First-principles data

Formula & Symmetry & System & Theory & Phonon frequency at 50% of cumulative κ_lat (grain size 100 nm) [cm-1] & Phonon frequency at 90% of cumulative κ_lat (grain size 100 nm) [cm-1] \\
\hline
HoPS & Pnma, orthorhombic & temperature: 600 K & r²SCAN & 77 & 185 \\
HgGa4As4Se & R3m, rhombohedral & temperature: 300 K & r²SCAN+rVV10 & 80 & 159 \\
ilmenite-type NiMnO3 & R-3, rhombohedral & temperature: 600 K & r²SCAN+U & 124 & 258 \\
LiFe5O8 & P4332 & at 300 K & r²SCAN+U & 77 & 155 \\
cubic perovskite RbUO3 & - & temperature: 600 K & r²SCAN+U & 118 & 323 \\
CaSnO2S & P4mm & at 600 K & r²SCAN & 98 & 346 \\
Ca2PtO4 & Cmmm, orthorhombic & temperature: 300 K & r²SCAN & 126 & 254 \\
rhombohedral B4C & - & temperature: 600 K & r²SCAN & 272 & 554 \\
KZn2(BO3)Br2 & R32, rhombohedral & temperature: 300 K & r²SCAN & 51 & 153 \\
MgMnSe2 & P-4m2, tetragonal & temperature: 300 K & r²SCAN+rVV10 & 56 & 112 \\
Ba3CrNb2O9 & P-3m1, trigonal & temperature: 300 K & r²SCAN+U & 91 & 349 \\
K2B12H12 & Fm-3, cubic & temperature: 300 K & r²SCAN & 55 & 99 \\